Within DFT-r2SCAN, Ta4MnNi (space group I422) is found to have a tantalum 5d occupation number per atom of 4.0, an E_F-referenced center of mass of the occupied Ta 5d partial DOS of -2.12 eV, a manganese 3d occupation number per atom of 5.8, an E_F-referenced center of mass of the occupied Mn 3d partial DOS of -2.31 eV, a nickel 3d occupation number per atom of 8.7 and an E_F-referenced center of mass of the occupied Ni 3d partial DOS of -2.81 eV.

Within r2SCAN+rVV10, Li2Cu2HfTe4 (space group C2/m) is found to have a copper 3d occupation number per atom of 9.8, an E_F-referenced center of mass of the occupied Cu 3d partial DOS of -3.02 eV, a hafnium 5d occupation number per atom of 2.9, a tellurium 5s occupation number per atom of 1.8, an E_F-referenced center of mass of the occupied Te 5s partial DOS of -11.81 eV and a tellurium 5p occupation number per atom of 4.7.

NaCl-type mercury(II) selenide was studied in DFT-r2SCAN, where its mercury 5d occupation number per atom equals 9.9, its E_F-referenced center of mass of the occupied Hg 5d partial DOS equals -6.67 eV, its selenium 4p occupation number per atom equals 4.9 and its E_F-referenced center of mass of the occupied Se 4p partial DOS equals -2.58 eV.

CsInAl2Cl8 (space group R-3) was studied in r2SCAN+rVV10, where its cesium 5p occupation number per atom equals 6.0, its centre of gravity of the occupied Cs 5p states with respect to the top of the valence band equals -6.65 eV, its indium 5s occupation number per atom equals 2.0, its centre of gravity of the occupied In 5s states with respect to the top of the valence band equals -1.40 eV, its indium 5p occupation number per atom equals 0.6 and its aluminum 3p occupation number per atom equals 1.5.